First-principles data

C14 Laves phase Tc$_{2}$Zr was studied in DFT (r2SCAN), where its hyperbolic bandwidth equals 0.00 eV and its average interband contribution to Im(ε) in the 800–2500 nm range equals 62.
BaGa2SnO6 (space group P4/mmm) was studied in optB88-vdW, where its electronic density of states near the Fermi level (within about 0.2 eV) equals 0.395 states/eV per atom.
Within DFT (r2SCAN), CoHoSn (space group Pnma, No. 62) is found to have a net magnetic moment excluding 4f moments of 0.00 μB per formula unit.
Within r²SCAN+rVV10 shifted to the HSE06 gap, In4Br7 (space group R-3m) is found to have an absorption threshold for vertical transitions at α = 1 μm⁻¹ of 3.21 eV, a calculated optical absorption onset relative to E$_{g}$ of 0.25 eV, an absorption threshold for vertical transitions at α = 10 μm⁻¹ of 3.53 eV, an α$_{direct}$ at λ = 589 nm of 0.00 per μm and an ideal solar cell efficiency for a 0.5 μm thick absorber with direct absorption only of 2.7 %.
Within r²SCAN+U, CaLa2CoO6 (space group P-1) is found to have an elastic constant C$_{44}$ of 69.0 GPa, an elastic constant C$_{55}$ of 78.2 GPa, an elastic constant C$_{66}$ of 62.0 GPa, an elastic constant C$_{14}$ of -2.6 GPa, an elastic constant C$_{15}$ of 0.8 GPa and an elastic constant C$_{16}$ of 22.5 GPa.
Within r²SCAN+rVV10, Hf2PdNi3Al2 (space group P-4m2) is found to have an electronic density of states near the Fermi level (within about 0.2 eV) of 0.639 states/eV per atom.
Within DFT (r2SCAN), LaSc2ZrO (space group P4/mmm) is found to have a shortest Sc–O bond length of 2.21 Å, a shortest La–O bond length of 2.62 Å and a shortest La–Zr bond length of 3.13 Å.
Within DFT (r2SCAN), BaO$_{11}$V$_{6}$ (10$\bar{1}$0) (space group P6$_{3}$/mmc, No. 194) (outermost layer BaVO$_{2}$ (out of BaVO$_{4}$), subsurface O) is found to have a workfunction of 3.27 eV.
Within hybrid DFT (HSE06), O$_{6}$Se$_{2}$Sn (space group Pa$\bar{3}$, No. 205) is found to have a calculated min. direct gap of 4.79 eV, a calculated band gap with SOC of 4.69 eV and a calculated E$_{g}$^dir (with SOC) of 4.78 eV.
Within hybrid DFT (HSE06), As on Si's site in SiSe2 (space group I4/mcm) is found to have a charge-state transition level (+1/0) referenced to the VBM of 0.69 eV, a donor ionization energy (+1/0) of 1.81 eV, an acceptor ionization energy (0/-1) of 1.45 eV and a charge-state transition level (0/-1) under the CBM of 1.06 eV.
Within hybrid DFT (HSE06), O vacancy in BiMgVO5 (space group P21/c) (site 4e at 0.24 0.03 0.98) (remark: further charges may be stable) is found to have a charge-state transition level (+2/0) referenced to the VBM of 2.72 eV and a charge-state transition level (+2/0) under the CBM of 1.67 eV.
FeNi$_{3}$ (space group P4/mmm, No. 123) was studied in DFT (r2SCAN), where its Fe local moment equals 2.96 μB. Measurements on FeNi3 (Pm-3m) find an ordered moment of 3 μB (for Fe, ordered alloy, approximate value, neutron scattering).